PET-OMat-S (machine-learned potential) predicts that GeSi3 in C2/m has a volume of the conventional unit cell of 338.1 Å³, a number of formula units Z of 4 and a volume per atom of 21.13 Å³.
GGA-PBEsol predicts that MgGeN2 in R-3m has a conventional cell volume (hexagonal axes, Z = 3) of 113.5 Å³.
r²SCAN predicts that ScP3O9 in R32 has a cell volume (hexagonal axes) of 703.2 Å³, a number of atoms in the cell of 39 and a volume per atom of 18.03 Å³.
PET-MAD-S 1.6+D3(BJ) (machine-learned potential) predicts that W4S3Se5 in P3m1 has a conventional cell volume of 235.8 Å³ and a number of formula units Z of 1.
GGA-PBEsol gives TiTa2Co9 in P4/mmm a conventional cell volume of 136.1 Å³ and a number of atoms in the cell of 12.
GFN1-xTB (tight binding) predicts that NbW7 in P4/mmm has a cell volume V (8 atoms) of 133.7 Å³ and a volume per atom of 16.72 Å³.
r²SCAN+rVV10 gives C14H13N3O4S in P-1 a unit-cell volume of 660.1 Å³, a number of formula units Z of 2 and a volume per atom of 9.430 Å³.
r²SCAN gives alpha-Sn a unit-cell volume (8 atoms) of 283.0 Å³.
BEEF-vdW gives HfTe5 in Cmcm a cell volume (Z = 4) of 867.2 Å³.
GGA-PBEsol predicts that Ge9C in Cm has a volume of the unit cell (Z = 2) of 404.9 Å³ and a volume per atom of 20.24 Å³.
SevenNet-l3i5 (machine-learned potential) gives HfRuFeGa in F-43m a volume of the unit cell (16 atoms) of 235.1 Å³.
r²SCAN+rVV10 gives Cu9Sn8Bi3 in R-3m a cell volume V (hexagonal axes) of 1204 Å³, a number of formula units Z of 3 and a volume per atom of 20.07 Å³.
r²SCAN+U gives Ba4Co4O11 in R-3m a unit-cell volume (hexagonal axes) of 804.8 Å³, a number of formula units Z of 3 and a volume per atom of 14.12 Å³.
GGA-PBE gives Li2MgAg in Fm-3m a unit cell volume (16 atoms) of 277.8 Å³ and a volume per atom of 17.36 Å³.
GGA-PBEsol gives Sr2STe in P4/nmm a unit cell volume of 281.5 Å³ and a number of formula units Z of 2.
SevenNet-l3i5 (machine-learned potential) gives W3Mn in Cmmm (remark: doubtful: it relaxed to a cell whose proportions differ from the given one's by over 8%) a cell volume (8 atoms) of 119.0 Å³.
SevenNet-l3i5 (machine-learned potential) gives Mg2RuGa3 in R-3m a cell volume (hexagonal axes) of 302.2 Å³ and a number of formula units Z of 3.
r²SCAN+rVV10 predicts that Cs5PmO4 in Pmmn has a unit cell volume of 575.2 Å³ and a number of atoms in the cell of 20.
GGA-PBEsol gives LaZnPb in P63mc a unit cell volume of 154.1 Å³, a number of atoms in the cell of 6 and a volume per atom of 25.68 Å³.
GGA-PBEsol gives MoCoNi2 in P4/mmm a cell volume of 45.51 Å³, a number of formula units Z of 1 and a volume per atom of 11.38 Å³.
r²SCAN gives LaMgIrO6 in P312 a unit cell volume (Z = 1) of 120.6 Å³.
DFT-LDA gives Cs3ClBr2 in P-3m1 a cell volume of 247.1 Å³, a number of atoms in the cell of 6 and a volume per atom of 41.19 Å³.
HSE gives MgCdSe2 in R3m a volume of the unit cell (hexagonal axes) of 331.5 Å³ and a number of atoms in the cell of 12.
GGA-PBEsol gives Zr8Sn in I4/mmm a volume of the conventional unit cell of 395.6 Å³, a number of atoms in the cell of 18 and a volume per atom of 21.98 Å³.